Simulation summary

At the PET-OMAD-S (machine-learned potential) level, Li2RhGa [F-43m] shows a cell volume of 206.5 Å³ and a number of atoms in the cell of 16.